DFT results

crystal & theory & remark & result \\
\hline
non-crystalline (ZnO)0.632(SnO2)0.332(Al2O3)0.036 & r2SCAN+rVV10 & a learned potential made the glass & specific heat capacity in the harmonic approximation at 100 K 0.200 J/(g K); specific heat capacity in the harmonic approximation at 150 K 0.290 J/(g K); specific heat capacity in the harmonic approximation at 200 K 0.360 J/(g K); specific heat capacity in the harmonic approximation at 250 K 0.412 J/(g K); specific heat capacity in the harmonic approximation at 300 K 0.449 J/(g K); specific heat capacity in the harmonic approximation at 400 K 0.496 J/(g K) \\
non-crystalline Ge19Si28Se40S13 (at.%) & r2SCAN+rVV10 & a learned potential made the glass & specific heat capacity in the harmonic approximation at 100 K 0.237 J/(g K); specific heat capacity in the harmonic approximation at 150 K 0.302 J/(g K); specific heat capacity in the harmonic approximation at 200 K 0.343 J/(g K); specific heat capacity in the harmonic approximation at 250 K 0.368 J/(g K); specific heat capacity in the harmonic approximation at 300 K 0.385 J/(g K); specific heat capacity in the harmonic approximation at 400 K 0.405 J/(g K) \\
amorphous Fe41P22Zr19Co18 & r²SCAN & a learned potential made the glass & specific heat capacity in the harmonic approximation at 100 K 0.229 J/(g K); specific heat capacity in the harmonic approximation at 150 K 0.309 J/(g K); specific heat capacity in the harmonic approximation at 200 K 0.352 J/(g K); specific heat capacity in the harmonic approximation at 250 K 0.377 J/(g K); specific heat capacity in the harmonic approximation at 300 K 0.392 J/(g K); specific heat capacity in the harmonic approximation at 400 K 0.409 J/(g K) \\
non-crystalline (SiO2)0.684(Li2O)0.151(B2O3)0.105(La2O3)0.059 & r2SCAN+rVV10 & a learned potential made the glass & specific heat capacity in the harmonic approximation at 500 K 0.916 J/(g K); specific heat capacity in the harmonic approximation at 600 K 0.972 J/(g K) \\
non-crystalline (Ta2O5)0.77(ZrO2)0.23 & r2SCAN+rVV10 & a learned potential made the glass & specific heat capacity in the harmonic approximation at 100 K 0.132 J/(g K); specific heat capacity in the harmonic approximation at 150 K 0.194 J/(g K); specific heat capacity in the harmonic approximation at 200 K 0.241 J/(g K); specific heat capacity in the harmonic approximation at 250 K 0.277 J/(g K); specific heat capacity in the harmonic approximation at 300 K 0.304 J/(g K); specific heat capacity in the harmonic approximation at 400 K 0.340 J/(g K) \\
non-crystalline Al0.94Zr0.06O1.27N0.173 & r2SCAN+rVV10 & a learned potential made the glass & specific heat capacity in the harmonic approximation at 100 K 0.206 J/(g K); specific heat capacity in the harmonic approximation at 150 K 0.369 J/(g K); specific heat capacity in the harmonic approximation at 200 K 0.516 J/(g K); specific heat capacity in the harmonic approximation at 250 K 0.638 J/(g K); specific heat capacity in the harmonic approximation at 300 K 0.734 J/(g K); specific heat capacity in the harmonic approximation at 400 K 0.867 J/(g K) \\
amorphous Al64La18Y18 oxide & r2SCAN+rVV10 & a learned potential made the glass & specific heat capacity in the harmonic approximation at 100 K 0.200 J/(g K); specific heat capacity in the harmonic approximation at 150 K 0.313 J/(g K); specific heat capacity in the harmonic approximation at 200 K 0.407 J/(g K); specific heat capacity in the harmonic approximation at 250 K 0.480 J/(g K); specific heat capacity in the harmonic approximation at 300 K 0.537 J/(g K); specific heat capacity in the harmonic approximation at 400 K 0.612 J/(g K) \\
amorphous Si76H24 at 2.129 g/cm³ & r2SCAN+rVV10 & a learned potential made the glass & specific heat capacity in the harmonic approximation at 500 K 0.960 J/(g K); specific heat capacity in the harmonic approximation at 600 K 0.998 J/(g K) \\
non-crystalline Co56Si9B35 (at.%) & r²SCAN & a learned potential made the glass & specific heat capacity in the harmonic approximation at 100 K 0.216 J/(g K); specific heat capacity in the harmonic approximation at 150 K 0.331 J/(g K); specific heat capacity in the harmonic approximation at 200 K 0.411 J/(g K); specific heat capacity in the harmonic approximation at 250 K 0.468 J/(g K); specific heat capacity in the harmonic approximation at 300 K 0.507 J/(g K); specific heat capacity in the harmonic approximation at 400 K 0.555 J/(g K) \\
amorphous Ge44Si13S30Te13 & r2SCAN+rVV10 & a learned potential made the glass & specific heat capacity in the harmonic approximation at 500 K 0.387 J/(g K); specific heat capacity in the harmonic approximation at 600 K 0.392 J/(g K) \\
non-crystalline Ge24As37Se39 (at.%) & r2SCAN+rVV10 & a learned potential made the glass & specific heat capacity in the harmonic approximation at 100 K 0.219 J/(g K); specific heat capacity in the harmonic approximation at 150 K 0.267 J/(g K); specific heat capacity in the harmonic approximation at 200 K 0.290 J/(g K); specific heat capacity in the harmonic approximation at 250 K 0.303 J/(g K); specific heat capacity in the harmonic approximation at 300 K 0.310 J/(g K); specific heat capacity in the harmonic approximation at 400 K 0.318 J/(g K) \\